[r²SCAN+rVV10] Rb3PaS8 (space group I-42m): field gradient Vzz (Pa) = -27.3 ×10²¹ V/m², field gradient's asymmetry (Pa) = 0.00
[HSE] La1 Si4 Sr1 (space group I-4m2), (100) facet, thickness t = 8.7 Å (remark: doubtful: it includes the strain energy of another functional's geometry): surface energy = 0.98 J/m2
[HSE] α-Al2O3 (space group R-3c), C on Al's site next to Hf on Al's site (remark: C_Al–Hf_Al(-2) has rearranged away from the named sites; C_Al–Hf_Al(-3) has rearranged away from the named sites; the host may rearrange around C_Al–Hf_Al(-3)): transition level above valence band (-2/-3) = 6.18 eV, transition level below conduction band (-2/-3) = 1.93 eV
[r²SCAN+U] Co1 O6 Pt1 Sn1 (space group P4_2nm): resistivity times mean free path along worst axis = 224 ×10⁻¹⁶ Ω m²
[r²SCAN] S3 Sc1 Zr1 (space group P-6c2): colour CIELAB (L*) = 54, colour CIELAB (a*) = -1, colour CIELAB (b*) = -6, colour CIELAB (C*) = 6
[r²SCAN+rVV10] HgC4N2H4Cl2 (space group Imma) (remark: elastically unstable): elastic constant (C11) = 56.6 GPa, elastic constant (C12) = 10.3 GPa, elastic constant (C13) = 12.1 GPa, elastic constant (C22) = 25.5 GPa, elastic constant (C23) = 8.9 GPa, elastic constant (C33) = 33.4 GPa
[PBE0] Al1 N1, Y_Al-Zn_Al associate: binding energy (positive if they attract) (Y_Al(0) + Zn_Al(+1) → Y_Al–Zn_Al(+1)) = 0.27 eV, binding energy (positive if they attract) (Y_Al(0) + Zn_Al(0) → Y_Al–Zn_Al(0)) = 0.22 eV, binding energy (positive if they attract) (Y_Al(0) + Zn_Al(-1) → Y_Al–Zn_Al(-1)) = 0.04 eV
[r²SCAN+rVV10] Br2 Cl1 Na3 (space group Immm): energy above hull = 6 meV/atom, cohesive energy = 3.19 eV/atom, density = 3.01 g/cm³
[r²SCAN] Sc4PdNi2Cu (space group R-3m), +1.5% shear strain between [0001] and [1-100]: lowest optical phonon at the zone centre (negative if imaginary) = 72.54 cm⁻¹
[r²SCAN+U] Bi1 Cr2 Fe1 O8 (space group C2/m): elastic constant (C11) = 355 GPa, elastic constant (C12) = 1.8 GPa, elastic constant (C13) = 119 GPa, elastic constant (C22) = 416 GPa, elastic constant (C23) = 172 GPa, elastic constant (C33) = 412 GPa
[r²SCAN] Co1 Ni1 Rh2 (space group I-4m2): site moments (Co) = 2.28 μB, site moments (Ni) = 0.96 μB
[r²SCAN] Ga1 N1, As_N-Mg_Ga associate (remark: As_N–Mg_Ga(+3) has rearranged away from the named sites; As_N–Mg_Ga can rearrange into a lower defect): metastable transition level above valence band (+3/+2) = -0.34 eV
[r²SCAN on a learned potential's paths] Mg1 Se8 Zn7 (space group F-43m), magnesium vacancy hopping, ion charge: 2, path: the easiest: migration barrier by its own sites alone = 2.08 eV
[PET-OMat-S (machine-learned potential)] As1 La2 P1 (space group Imma): volume = 28.7 Å³/atom
[r²SCAN] Mg2 Mn1 Rh3 (space group Cmmm): resistivity times mean free path along worst axis = 23.5 ×10⁻¹⁶ Ω m²
[GGA-PBEsol] TaAl2C2 (space group P63/mmc): volume = 12.2 Å³/atom
[HSE] Ca3 Mg1 S4 (space group P4/mmm): computed band gap = 3.40 eV
[r²SCAN+rVV10 with HSE06 band edges] Se4 Te2 W3 (space group P-6m2), Cr_W, 1a (0, 0, 0) (remark: further charges may be stable): unpaired electrons (charge +1) = 1, unpaired electrons (charge 0) = 0.00, unpaired electrons (charge -1) = 1
[r²SCAN] Be1 Mg1 Se2 (space group I-42d): elastic constant (C11) = 96.8 GPa, elastic constant (C12) = 48.0 GPa, elastic constant (C13) = 50.4 GPa, elastic constant (C33) = 76.7 GPa, elastic constant (C44) = 42.3 GPa, elastic constant (C66) = 36.2 GPa
[r²SCAN+rVV10 shifted to the HSE06 gap] KLiAl2Cl8 (space group R-3): refractive index at 589 nm (across c) = 1.69, refractive index at 589 nm (along c) = 1.68
[r²SCAN] Ca2 Pt3 Si1 (space group P6_3/mmc): resistivity times mean free path along worst axis = 37.0 ×10⁻¹⁶ Ω m²
[GGA-PBEsol] Fe1 N2 Sr1 (space group Cmce), +1.5% (100) biaxial strain: density of states within about 0.4 eV of the Fermi level = 0.623 states/eV per atom, energy relative to the unstrained cell = 3.703 meV/atom, mean in-plane stress, positive in tension = 3.038 GPa
[HSE06+SOC] wurtsalt ZnZrN2, conduction electrons: Seebeck coefficient at 900 K (doping 1e+18 per cm³) = -838 μV/K, Seebeck coefficient at 900 K (doping 1e+19 per cm³) = -640 μV/K, Seebeck coefficient at 900 K (doping 1e+20 per cm³) = -441 μV/K, Seebeck coefficient at 900 K (doping 1e+21 per cm³) = -243 μV/K
[r²SCAN] Pt9 Sc2 Ti1 (space group P4/mmm): quadrupole coupling size (Ti) = 2.98 MHz, highest NQR line (Ti) = 0.639 MHz